Q: What does r²SCAN+U give for Ba4NiSbO8 in Cmmm, No. 65?
A: The energy above the ground-state hull is 0.0 meV/atom, the density ρ is 6.52 g/cm^3 and the formation energy per atom including spin-orbit coupling is -2.444 eV per atom.

Task: estimate the r²SCAN shifted to the HSE06 gap result for Na4BaPd3F12 in Im-3, No. 204.
Answer: direct optical absorption onset E_onset at 10 μm⁻¹ 3.94 eV, α at 589 nm (direct transitions only) 0.00 per μm and ideal solar cell efficiency for a 0.5 μm thick absorber with direct absorption only 0.2 %

Q: What does r²SCAN give for As2Te2Se in P2_1/c, No. 14?
A: The bulk elastic modulus is 15 GPa.

Task: estimate the the study of a defect in HSE06 (with r²SCAN+rVV10's lattice and size correction) result for Hf incorporated on the Sr sublattice (HfSr) in Sr2SeBr2 in P-3m1, No. 164.
Answer: HSE06 donor charge transition level below the conduction band minimum 0.95 eV, HSE06 acceptor ionisation energy of the defect, measured from the top of the valence band 4.09 eV and HSE06 depth of the defect's deepest level from the nearer band edge 1.83 eV

Q: What does r²SCAN+D3(BJ)-ATM give for La8Sb5S3 in R-3m, No. 166?
A: The theoretical energy band gap is 0.00 eV.

Q: What does r²SCAN+U with independent particles and HSE06's gap, where absorption reaches 1 per μm give for pyrophanite (MnTiO3) in R-3, No. 148 (gap: HSE06, wavelength: 589, thickness: 500) (remark: by direct transitions alone, 0.06 eV above the indirect gap)?
A: The photon energy at which the absorption coefficient reaches 1 μm⁻¹ is 3.64 eV.

Task: estimate the r²SCAN result for the Si–Al complex (SiC–AlSi) in 4H-SiC in P6_3mc, No. 186 (remark: Al_Si–Si_C(+4) may not be converged).
Answer: metastable (+4/+3) level relative to the valence band maximum -0.04 eV

Q: What does r²SCAN give for V3MoS6 in P6322?
A: The elastic tensor component C11 is 186 GPa, the elastic tensor component C12 is 33.0 GPa, the elastic tensor component C13 is 46.5 GPa, the elastic tensor component C33 is 205 GPa and the elastic tensor component C44 is 87.0 GPa.

Q: What does Boltzmann equation in r²SCAN give for SrCd2O3 in Cmcm?
A: The off-diagonal share of the lattice thermal conductivity at 300 K from r2SCAN Boltzmann transport is 6.30 %, the κL,max/κL,min at 300 K (r2SCAN, BTE) is 2.33, the 300 K lattice thermal conductivity (LTC) in the lowest-κ direction from r2SCAN Boltzmann transport calculations is 3.59 W/mK, the mean fractional phonon linewidth at T = 300 K from r²SCAN Boltzmann transport calculations is 6.29 % and the average lattice thermal conductivity at 300 K (r2SCAN) is 5.31 W/mK.

Task: estimate the GGA-PBEsol result for the (110) surface of Mg3Sc4Ru in P4/mmm, No. 123 (9.1 Å film).
Answer: E_surf 1.31 J m-2

Q: What does r²SCAN give for TaRhAuZn in P4mm, No. 99?
A: The quadrupole asymmetry parameter for tantalum is 0.00, the principal EFG component Vzz at the Rh site is 1.84 ×10²¹ V/m² and the quadrupole asymmetry parameter for rhodium is 0.00.

Q: What does GGA-PBEsol give for ReCoGe in P63/mmc?
A: The softest optical mode frequency at q = 0 (negative if unstable) is -45.61 cm-1.

Task: estimate the r²SCAN result for Zn7P10 in Fdd2.
Answer: average frequency weighted by the Zn partial VDOS 133 cm-1 and average frequency weighted by the P partial VDOS 304 cm-1

When GeS3 (amorphous) is measured, the optical gap is 2.73 eV.
Q: What does HSE give for GeS3 in P21/m?
A: The theoretical energy band gap is 1.18 eV.

Task: estimate the r²SCAN result for Ag3NbSeTe3 in R3m, No. 160.
Answer: orientationally averaged effective hole mass (harmonic average) 0.392 m₀

Task: estimate the MS0 result for Pb10TeSSe8 in P-1, No. 2 (remark: doubtful).
Answer: me* 0.14 m₀

Task: estimate the PET-OMat-S (machine-learned potential) result for Pt2Si3 in P6_3/mmc, No. 194.
Answer: atomic volume 16.3 Å³ per atom

Q: What does r²SCAN with HSE06 band edges give for interstitial O in delafossite CuInO2 in R-3m (in the growth that favours it most)?
A: The formation energy (charge +1, Fermi level at VBM) is 0.26 eV, the formation energy (charge 0, Fermi level at VBM) is 0.91 eV and the formation energy (charge -1, Fermi level at VBM) is 2.86 eV.

Q: What does HSE give for CuCd2AlTe4 in I-4, No. 82?
A: The theoretical energy band gap is 1.79 eV.

Task: estimate the r²SCAN+rVV10 result for a Rh(001)/PtCoO2(11−20) stack.
Answer: separation work 2.99 J m-2, metal–substrate work of adhesion Wa (not exceeding 2σ_metal) 2.99 J m-2, equilibrium contact angle 92 degrees and vertical distance across the interface 1.98 angstrom

Task: estimate the r²SCAN+rVV10 with HSE06 band edges result for a Te interstitial (Te_i) in ordered Mg0.25Cd0.75Te in P-43m, No. 215 (in the growth that favours it most).
Answer: formation energy (charge +3, Fermi level at VBM) 1.98 eV, formation energy (charge +2, Fermi level at VBM) 1.22 eV, formation energy (charge +1, Fermi level at VBM) 1.50 eV, formation energy (charge 0, Fermi level at VBM) 1.83 eV, formation energy (charge -1, Fermi level at VBM) 4.09 eV and formation energy (charge -2, Fermi level at VBM) 6.79 eV

Q: What does HSE give for Rb3Ag2CaF9 in P-3m1?
A: The maximum magnitude of the atomic-sphere moment μ(Ag) is 0.63 μ_B and the maximum magnitude of the atomic-sphere moment μ(F) is 0.10 μ_B.

Task: estimate the r²SCAN result for Ba2AmSnO6 in Fm-3m, No. 225.
Answer: size of the spin moment per americium atom with spin-orbit interaction included 4.34 μ_B and total ms (with SOC) 4.83 μB per formula unit

Task: estimate the r²SCAN result for GaAlNP in Pmc2_1, No. 26.
Answer: softest optical mode frequency at q = 0 (negative if unstable) 97.28 cm-1, mean phonon thermal conductivity κph at a temperature of 300 K 37.06 W/mK and directionally averaged lattice thermal conductivity at 300 K without isotope scattering 37.82 W/mK

Q: What does GGA-PBEsol give for K3Tl4Te4 in Immm, No. 71 (wavelength: 555, thickness: 200)?
A: The yellowness (b*) is -4, the chroma in the L*a*b* color space is 4, the solar absorptance of a flat surface is 66 %, the visible light transmittance of a film 200 nm thick is 0.00 %, the hyperbolic bandwidth is 0.13 eV and the reflectance difference between polarizations at 555 nm is 6 points.

Q: What does r²SCAN+U give for Na2TlFeO4 in P2/m, No. 10?
A: The m*h,b is 0.72 m₀ and the hole effective mass at 6° from the a axis is 29 m₀.

Q: What does r²SCAN give for NbRuNiAl in P4mm, No. 99?
A: The atomic volume is 13.9 Å³ per atom.

Q: What does r²SCAN+rVV10 give for La4AsPS2 in P2/m?
A: The elastic tensor component C11 is 135 GPa, the elastic tensor component C12 is 42.7 GPa, the elastic tensor component C13 is 59.1 GPa, the elastic tensor component C22 is 140 GPa, the elastic tensor component C23 is 60.6 GPa and the elastic tensor component C33 is 123 GPa.

Task: estimate the r²SCAN+rVV10 with HSE06 band edges result for Pt(111) on YTaO4(−111) (M′-fergusonite structure).
Answer: n-type Schottky barrier 2.62 eV

Q: What does r²SCAN give for Hf6Fe5Cu in Immm, No. 71?
A: The electronic DOS at the Fermi energy is 0.43 per eV per atom.

Task: estimate the r²SCAN+rVV10 result for LaMg2AsS5 in P-1.
Answer: atomic volume 21.2 Å³ per atom

Task: estimate the r²SCAN result for TeO2 in Fdd2, No. 43 (remark: signs depend on the cell's orientation).
Answer: frequency-doubling coefficient d33 5.42 pm/V, frequency-doubling coefficient d32 4.01 pm/V and frequency-doubling coefficient d31 0.83 pm/V